Compound	Space group	Functional	Result
TaWCN	Pmm2	PET-MAD-S 1.6 (machine-learned potential)	cell volume 42.79 Å³; number of atoms in the cell 4; volume per atom 10.70 Å³
trigonal SnCd2S3	P-3m1, trigonal	PBEsol	cell volume (6 atoms) 126.3 Å³
PtSe2	P-3m1	BEEF-vdW	cell volume 73.83 Å³; number of atoms in the cell 3
tetragonal AlCa2Sr	P4/mmm, tetragonal	LDA	cell volume 130.8 Å³; number of atoms in the cell 4
tetragonal UPdRa2O6	I4/m, tetragonal	r2SCAN+rVV10	cell volume 323.2 Å³; number of formula units Z 2
double perovskite TaLa2NaO6	-	MACE-MPA-0 (machine-learned potential)	cell volume 286.0 Å³; number of atoms in the cell 20
trigonal ScInK2S4	P-3m1, trigonal	PET-MAD-S 1.6 (machine-learned potential)	cell volume (8 atoms) 188.0 Å³
rhombohedral Pt3Pd2NiSb6	R-3, rhombohedral	r2SCAN+rVV10	cell volume (hexagonal axes) 719.0 Å³; number of atoms in the cell 36; volume per atom 19.97 Å³
orthorhombic Sn3PdRh2La2	Amm2, orthorhombic	PBEsol	cell volume (Z = 2) 365.3 Å³
tetragonal Cu2BaPBr	I4mm, tetragonal	PBE	cell volume (Z = 2) 248.5 Å³; volume per atom 24.85 Å³
hexagonal UY2Ba3O9	P6_3/mmc, hexagonal	r2SCAN	cell volume 512.7 Å³; number of formula units Z 2
tetragonal ZrCu4S4	I-42m, tetragonal	WC	cell volume 320.2 Å³; number of formula units Z 2
tetragonal SrCsCl3	P4/mbm, tetragonal	PBEsol	cell volume (10 atoms) 341.4 Å³
tetragonal CuBaSF	P4/nmm, tetragonal	r2SCAN	cell volume (Z = 2) 151.9 Å³
monoclinic Hf2ThO6	C2/m, monoclinic	r2SCAN	cell volume (Z = 2) 261.7 Å³; volume per atom 14.54 Å³
rhombohedral Sn2Os3Nb2	R3m, rhombohedral	B3LYP+SOC	cell volume (hexagonal axes) 384.4 Å³; number of atoms in the cell 21; volume per atom 18.30 Å³
double perovskite NbLaCa2O6	-	PET-MAD-S 1.6 (machine-learned potential)	cell volume (Z = 2) 277.7 Å³
tetragonal Zr2GaNaO6	P4/mmm, tetragonal	MACE-MPA-0 (machine-learned potential)	cell volume 146.5 Å³; number of formula units Z 1; volume per atom 14.65 Å³
orthorhombic SnGeO4	Pmn2_1, orthorhombic	PBE	cell volume 133.9 Å³; number of atoms in the cell 12
filled skutterudite Ru4PrP12	-	r2SCAN0	cell volume 515.1 Å³; number of atoms in the cell 34; volume per atom 15.15 Å³
orthorhombic HgCu2SiTe4	Ama2, orthorhombic	r2SCAN	cell volume 899.9 Å³; number of atoms in the cell 32
monoclinic Ta5W3	P2/m, monoclinic	r2SCAN	cell volume (8 atoms) 137.5 Å³
hexagonal BeCaGe	P-6m2, hexagonal	r2SCAN	cell volume (3 atoms) 58.44 Å³
cubic La2O3	Ia-3	MACE-MPA-0 (machine-learned potential)	cell volume (Z = 16) 1481 Å³